DFT results

crystal, symmetry, theory, remark, DFT-r2SCAN reaction barrier for N2 dissociation starting from the free molecule and clean surface [eV], N2 dissociation barrier relative to the adsorbed molecule at the r2SCAN level [eV], DFT-r2SCAN transition-state energy for bond cleavage in N2 [eV], "adsorption energy ΔE_ads of N2 dissociated into neighboring fragments, calculated with r2SCAN [eV]"
Fe13Ga3 (100), "Pm-3m, No. 221", r²SCAN, "on the Fe side of (100), next to Fe", 0.54, 1.42, 0.541, -2.17